Simulation summary

At the LDA level, PbSb (space group P-6m2) shows a unit cell volume (Z = 1) of 54.98 Å³ and a volume per atom of 27.49 Å³. At the r2SCAN level, Au4In2Si (space group P2_1/m) shows a unit cell volume of 290.2 Å³ and a number of formula units Z of 2. At the vdW-DF-cx level, Ge2Te3 (space group R-3m) shows a unit cell volume (hexagonal axes, 15 atoms) of 398.6 Å³. At the PET-OMat-S (machine-learned potential) level, HgZn5S3Se3 (space group P3m1) shows a unit cell volume (12 atoms) of 275.6 Å³ and a volume per atom of 22.97 Å³. At the r2SCAN level, MgCuIn (space group I4mm) shows a unit cell volume (6 atoms) of 108.2 Å³. At the PBE+U level, Li2Mn3GaO6 (space group C2) shows a unit cell volume (Z = 4) of 485.3 Å³. At the r2SCAN level, NaSi2P3 (space group C2/c) shows a unit cell volume (Z = 16) of 1987 Å³. At the r2SCAN level, Zr2Pd3Cu (space group P4mm) shows a unit cell volume (6 atoms) of 100.5 Å³. At the r2SCAN level, CdPb3TeSSe2 (space group Amm2) shows a unit cell volume of 479.2 Å³ and a number of formula units Z of 2. According to optPBE-vdW, Cu3Sc3SiSe8 (space group P-4) has a unit cell volume (15 atoms) of 381.8 Å³ and a volume per atom of 25.45 Å³. At the r²SCAN+rVV10 level, Ca3CTe (space group Pm-3m) shows a unit cell volume of 124.2 Å³ and a number of atoms in the cell of 5. At the r2SCAN level, Ca6AlSnO2 (space group Fm-3m) shows a unit cell volume of 899.4 Å³, a number of atoms in the cell of 40 and a volume per atom of 22.49 Å³. At the r2SCAN level, KNdPdO3 (space group C2/m) shows a unit cell volume (24 atoms) of 374.2 Å³. At the PBEsol level, Li3SbTe4 (space group Cmmm) shows a unit cell volume of 395.4 Å³, a number of formula units Z of 2 and a volume per atom of 24.71 Å³. At the r²SCAN+D3(BJ) level, Cs2SiF6 (space group Fm-3m) shows a unit cell volume (36 atoms) of 686.9 Å³ and a volume per atom of 19.08 Å³. At the PBEsol level, LiPbNO (space group R3m) shows a unit cell volume (hexagonal axes) of 174.2 Å³ and a number of atoms in the cell of 12. At the PBEsol level, LaLu5IrTe2 (space group Amm2) shows a unit cell volume of 452.2 Å³ and a number of atoms in the cell of 18. According to PBEsol, ZrRuAu2 (space group P4/mmm) has a unit cell volume of 66.04 Å³ and a number of atoms in the cell of 4. At the PBEsol level, B19 WIr shows a unit cell volume of 58.84 Å³, a number of atoms in the cell of 4 and a volume per atom of 14.71 Å³. According to r2SCAN, Tl2Fe2O7 (space group Fd-3m) has a unit cell volume of 953.9 Å³ and a number of atoms in the cell of 88. At the r²SCAN+rVV10 level, ZrGeTe (space group P4/nmm) shows a unit cell volume of 135.8 Å³, a number of atoms in the cell of 6 and a volume per atom of 22.63 Å³. According to PBE+D3(BJ), Cu2PBr (space group P3m1) has a unit cell volume of 223.4 Å³ and a number of formula units Z of 3. According to r2SCAN, La2Sc2Ga2O (space group I4/mmm) has a unit cell volume of 315.4 Å³ and a number of formula units Z of 2. According to PBE, Li4Ta5Os5Al2 (space group I-42m) has a unit cell volume of 483.5 Å³, a number of formula units Z of 2 and a volume per atom of 15.11 Å³. According to r2SCAN, Ag3As (space group Pm-3m) has a unit cell volume (4 atoms) of 70.56 Å³. At the r2SCAN level, Y8C3NS4 (space group R-3m) shows a unit cell volume (hexagonal axes, 48 atoms) of 895.2 Å³ and a volume per atom of 18.65 Å³. At the r2SCAN level, YScCu4 (space group F-43m) shows a unit cell volume (24 atoms) of 379.2 Å³. At the r2SCAN level, La6GeTe5 (space group C2/m) shows a unit cell volume (24 atoms) of 812.5 Å³. At the PBEsol level, TiCoSi (space group P2_1/m) shows a unit cell volume (Z = 6) of 227.4 Å³. At the r2SCAN level, TlAgMoO4 (space group P2_1/m) shows a unit cell volume of 265.4 Å³ and a number of atoms in the cell of 14. At the PET-MAD-S 1.6 (machine-learned potential) level, Li3BrI2 (space group Imm2) shows a unit cell volume (Z = 2) of 358.0 Å³. At the WC level, NaGeAs (space group P6_3mc) shows a unit cell volume (6 atoms) of 142.8 Å³.